First-principles data

Compound	Symmetry	Theory	Result
Pd₇InBi₂As₂	#12	r2SCAN	interband ε2 (3 eV) 11; interband ε2 (5 eV) 4.9
K₂InScS₄	#164	r2SCAN0	computed smallest direct gap 4.226 eV